First-principles data

PdY₂BaO₅ (space group P4/mbm) was studied in DFT-r2SCAN, where its maximum polar LO phonon wavenumber equals 710 1/cm. Within r2SCAN+rVV10, Re(10-11) grown on Bi₁₂GeO₂₀(110) (remark: this method failed a lab check: work of separation) is found to have an ideal work of separation of 2.43 J m-2. Within HISS, AlZn₃Y₂ (space group Cm) is found to have an average volume per atom of 20.4 Å³/atom. ZrC(100) grown on Cu₂ZnSiTe₄(001) was studied in r2SCAN+rVV10 (remark: this method failed a lab check: work of separation), where its ideal work of separation equals 0.99 J m-2. Within DFT-r2SCAN, VHfCuO₅ (space group P2₁/c) is found to have an average volume per atom of 10.7 Å³/atom. Free holes in Ga₃InN₄ (space group Cm) was studied in HSE06+SOC, where its maximum PF/τ at 300 K with a Seebeck coefficient of at least 100 μV/K in magnitude equals 8.7 ×10¹⁰ W/(m K² s). Within HSE06+D3, titanium dibromide (space group C2/m) (remark: doubtful: the k-points may have missed a band edge, or a crossing of bands) is found to have a theoretical bandgap energy of 0.69 eV. hexagonal GaN(10-10) grown on cubic HfO₂(111) was studied in r2SCAN+rVV10, where its ideal work of separation equals 1.75 J m-2, its shortest film–substrate distance equals 1.93 Å and its interfacial dipole equals 0.232 eV. Within PET-OMat-S (machine-learned potential), Ta₂NbZrGe₂ (space group P4mm) (remark: without LO-TO splitting) is found to have a highest-frequency Γ mode without LO–TO splitting of 252 1/cm. Within r2SCAN+rVV10, EuCs₃P₂S₈ (space group P2₁) is found to have a μ_Eu of 6.42 μB. IrMnZnO₆ (space group P-31c) was studied in r2SCAN+U, where its me* equals 3.20 m_0. Ir₄CaSrGe₄ (space group Cmmm) (+1.5% (001) biaxial strain) was studied in BEEF-vdW, where its average volume per atom equals 19.5 Å³/atom. Within r2SCAN+rVV10, TmHBrCl (space group P6₃mc) is found to have an average volume per atom of 19.8 Å³/atom. Zr2ZnAl3 (space group R-3m) was studied in DFT-r2SCAN, where its K0 equals 121 GPa. NaMgPdAgSb2 (space group R3m) was studied in r2SCAN+rVV10, where its width of the transparency window above the lowest plasmon equals 0.31 eV, its width of the photon-energy interval showing hyperbolic behaviour equals 0.00 eV, its CIELAB chroma equals 55, its lightness index L* equals 58, its a* (redness/greenness) equals 53 and its CIELAB yellow-blue coordinate b* equals 14. Within DFT-r2SCAN, InAg₂Ca₄ (space group P6₃/mmc) is found to have a NN Ca–Ag separation of 2.96 Å and a NN Ca–In separation of 3.12 Å.